formula  space group  method  remark  result
As1 Ba2 Mg1 P1  Cmc2<sub>1</sub>  r²SCAN with spin–orbit coupling  The undoped crystal's own electrons and holes change the coefficient by 10 μV/K or more up to 10¹⁸ per cm³ at 900 K, and the second set's often at heavier doping and lower temperature too. Those values hang on the gap, and on giving electrons and holes the same relaxation time. r2SCAN usually makes a gap too narrow. HSE06 gives these bands a gap of 1.37 eV  S<sub>a</sub> (undoped, 600 K) -297 μV K⁻¹; S<sub>a</sub> (undoped, 900 K) -260 μV K⁻¹; S<sub>b</sub> (undoped, 600 K) -360 μV K⁻¹; S<sub>b</sub> (undoped, 900 K) -292 μV K⁻¹; undoped thermopower at 600 K with ∇T along c -284 μV K⁻¹; undoped thermopower at 900 K with ∇T along c -280 μV K⁻¹
Cd1 Cu4 S8 Sn2 Zn1  P-42m  r²SCAN with spin–orbit coupling  The undoped crystal's own electrons and holes change the coefficient by 10 μV/K or more up to 10¹⁹ per cm³ at 600 K and up to 10²⁰ at 900 K, and the second set's often at heavier doping and lower temperature too. Those values, of which some even have their sign reversed, hang on the gap, and on giving electrons and holes the same relaxation time. r2SCAN usually makes a gap too narrow. HSE06 gives these bands a gap of 1.13 eV  300 K thermoelectric power (TEP) without doping -375 μV K⁻¹; 600 K thermoelectric power (TEP) without doping -174 μV K⁻¹; 900 K thermoelectric power (TEP) without doping -119 μV K⁻¹